Computed values

r²SCAN+rVV10 run on Tl2Sn2Se3 in C2/m finished: E_hull = 16 meV/atom, E_coh per atom = 3.26 eV per atom, density of states at the Fermi level = 0.001 per eV per atom, bare Sommerfeld coefficient = 0.014 mJ/(mol K²), volumetric mass density = 7.22 g/cc, E_form (SOC) = -0.408 eV per atom
r2SCAN run on LaIrZn2 in R3m finished: E_hull = 76 meV/atom, E_coh per atom = 4.00 eV per atom, density of states at the Fermi level = 0.62 per eV per atom, bare Sommerfeld coefficient = 5.88 mJ/(mol K²), volumetric mass density = 9.23 g/cc, E_form (SOC) = -0.486 eV per atom
r2SCAN run on Ag1 In3 Y2 in Fmmm, orthorhombic finished: E_hull = 32 meV/atom, E_coh per atom = 3.59 eV per atom, density of states at the Fermi level = 0.52 per eV per atom, bare Sommerfeld coefficient = 7.32 mJ/(mol K²), volumetric mass density = 7.14 g/cc
r2SCAN run on Nb1 Ni1 Rb1 S3 in P2_1/m, monoclinic finished: E_hull = 1 meV/atom, E_coh per atom = 4.63 eV per atom, density of states at the Fermi level = 0.08 per eV per atom, bare Sommerfeld coefficient = 1.14 mJ/(mol K²), volumetric mass density = 4.27 g/cc
r2SCAN run on Pd1 Rh1 Sb1 Sn1 Sr1 in P4/nmm, tetragonal finished: E_hull = 19 meV/atom, E_coh per atom = 4.21 eV per atom, density of states at the Fermi level = 0.65 per eV per atom, bare Sommerfeld coefficient = 7.65 mJ/(mol K²), volumetric mass density = 7.87 g/cc, E_form (SOC) = -0.779 eV per atom
r2SCAN run on Al1 P1 Ru2 in Cmcm, orthorhombic finished: E_hull = 16 meV/atom, E_coh per atom = 5.56 eV per atom, density of states at the Fermi level = 0.26 per eV per atom, bare Sommerfeld coefficient = 2.44 mJ/(mol K²), volumetric mass density = 8.03 g/cc
r2SCAN run on Pt4 Rh1 Sc5 in P4/mmm, tetragonal finished: E_hull = 16 meV/atom, E_coh per atom = 6.08 eV per atom, density of states at the Fermi level = 0.49 per eV per atom, bare Sommerfeld coefficient = 11.6 mJ/(mol K²), volumetric mass density = 10.52 g/cc, E_form (SOC) = -1.234 eV per atom
r²SCAN+rVV10 run on Cr1 Cu2 K2 Te4 in C2/m, monoclinic finished: E_hull = 5 meV/atom, E_coh per atom = 3.28 eV per atom, density of states at the Fermi level = 0.27 per eV per atom, bare Sommerfeld coefficient = 5.76 mJ/(mol K²), volumetric mass density = 5.32 g/cc, E_form (SOC) = -0.625 eV per atom
r2SCAN run on Co2 Ga2 La2 N1 in C2/m, monoclinic finished: E_hull = 138 meV/atom, E_coh per atom = 4.62 eV per atom, density of states at the Fermi level = 0.34 per eV per atom, bare Sommerfeld coefficient = 5.60 mJ/(mol K²), volumetric mass density = 7.04 g/cc
r2SCAN run on Au5 Ga2 Ge2 in C2/m, monoclinic finished: E_hull = 85 meV/atom, E_coh per atom = 3.41 eV per atom, density of states at the Fermi level = 0.37 per eV per atom, bare Sommerfeld coefficient = 7.74 mJ/(mol K²), volumetric mass density = 11.9 g/cc, E_form (SOC) = -0.032 eV per atom
r²SCAN+rVV10 run on Ag2 Cl5 Mg1 in C2/m, monoclinic finished: E_hull = 70 meV/atom, E_coh per atom = 3.00 eV per atom, density of states at the Fermi level = 0.33 per eV per atom, bare Sommerfeld coefficient = 6.32 mJ/(mol K²), volumetric mass density = 3.73 g/cc
r2SCAN run on Mg1 Ni1 Zn1 in Imma, orthorhombic finished: E_hull = 0.0 meV/atom, E_coh per atom = 2.87 eV per atom, density of states at the Fermi level = 0.42 per eV per atom, bare Sommerfeld coefficient = 2.97 mJ/(mol K²), volumetric mass density = 5.81 g/cc
r2SCAN run on Al3 C4 U2 in P6_3/mmc, hexagonal finished: E_hull = 20 meV/atom, E_coh per atom = 6.10 eV per atom, density of states at the Fermi level = 0.74 per eV per atom, bare Sommerfeld coefficient = 15.66 mJ/(mol K²), volumetric mass density = 8.43 g/cc, E_form (SOC) = -0.326 eV per atom
r2SCAN run on Co1 Fe2 V2 in Cmcm, orthorhombic finished: E_hull = 103 meV/atom, E_coh per atom = 4.74 eV per atom, density of states at the Fermi level = 0.90 per eV per atom, bare Sommerfeld coefficient = 10.60 mJ/(mol K²), volumetric mass density = 7.50 g/cc
r2SCAN run on Al1 C1 Fe1 V1 in P-3m1, trigonal finished: E_hull = 166 meV/atom, E_coh per atom = 5.40 eV per atom, density of states at the Fermi level = 0.51 per eV per atom, bare Sommerfeld coefficient = 4.84 mJ/(mol K²), volumetric mass density = 5.40 g/cc
r2SCAN run on LaAu2Ga2Sn in P-3m1 finished: E_hull = 116 meV/atom, E_coh per atom = 3.81 eV per atom, density of states at the Fermi level = 0.38 per eV per atom, bare Sommerfeld coefficient = 5.40 mJ/(mol K²), volumetric mass density = 10.07 g/cc, E_form (SOC) = -0.531 eV per atom
r²SCAN+rVV10 run on La3RuBi in Pnma finished: E_hull = 0.0 meV/atom, E_coh per atom = 5.12 eV per atom, density of states at the Fermi level = 0.58 per eV per atom, bare Sommerfeld coefficient = 6.85 mJ/(mol K²), volumetric mass density = 7.82 g/cc, E_form (SOC) = -0.724 eV per atom
r2SCAN run on B1 Ga2 Ru2 Y1 in P4/mmm, tetragonal finished: E_hull = 0.0 meV/atom, E_coh per atom = 5.43 eV per atom, density of states at the Fermi level = 0.28 per eV per atom, bare Sommerfeld coefficient = 4.02 mJ/(mol K²), volumetric mass density = 7.84 g/cc
r2SCAN run on NbMn12 in I-4m2 finished: E_hull = 107 meV/atom, E_coh per atom = 3.38 eV per atom, density of states at the Fermi level = 0.38 per eV per atom, bare Sommerfeld coefficient = 11.6 mJ/(mol K²), volumetric mass density = 6.55 g/cc
r2SCAN run on Ge14 P3 Si15 in P1, triclinic finished: E_hull = 94 meV/atom, E_coh per atom = 4.14 eV per atom, density of states at the Fermi level = 0.18 per eV per atom, bare Sommerfeld coefficient = 13.4 mJ/(mol K²), volumetric mass density = 3.79 g/cc
r2SCAN run on B2 Ge1 Ni5 Zn2 in P4/mbm, tetragonal finished: E_hull = 64 meV/atom, E_coh per atom = 4.46 eV per atom, density of states at the Fermi level = 0.44 per eV per atom, bare Sommerfeld coefficient = 10.3 mJ/(mol K²), volumetric mass density = 8.24 g/cc
r2SCAN run on Ce1 Ge3 Ru1 in Pm-3n, cubic finished: E_hull = 0.0 meV/atom, E_coh per atom = 5.00 eV per atom, density of states at the Fermi level = 0.17 per eV per atom, bare Sommerfeld coefficient = 2.05 mJ/(mol K²), volumetric mass density = 8.25 g/cc
r²SCAN+rVV10 run on ordered Cs0.5K1.5UTe3 in C2/m, monoclinic finished: E_hull = 9 meV/atom, E_coh per atom = 3.77 eV per atom, density of states at the Fermi level = 0.18 per eV per atom, bare Sommerfeld coefficient = 2.52 mJ/(mol K²), volumetric mass density = 5.27 g/cc, E_form (SOC) = -1.243 eV per atom
r2SCAN run on BaAg2Au9 in R-3m finished: E_hull = 46 meV/atom, E_coh per atom = 3.44 eV per atom, density of states at the Fermi level = 0.27 per eV per atom, bare Sommerfeld coefficient = 7.7 mJ/(mol K²), volumetric mass density = 14.34 g/cc, E_form (SOC) = -0.232 eV per atom